Calculations on orthorhombic Pd2PtAg5 (space group Pbam) with DFT (r2SCAN) yield a L* value of 79, an a* of 2, a b* of 6 and a CIELAB chroma of 6.